DFT results

With DD-RSH-CAM, we obtain for substitutional chlorine on the selenium site in RbBSe3 (space group P21/c) (4e Wyckoff site, (x, y, z) = (0.04, 0.69, 0.86)) (remark: further charges may be stable) a transition level above valence band (+1/-1) of 1.71 eV and a transition level below conduction band (+1/-1) of 1.57 eV.
Calculations on Sn on In's site next to interstitial O in bixbyite In2O3 (space group Ia-3) with DFT (r2SCAN) yield a transition level above valence band (+1/-1) of 1.23 eV.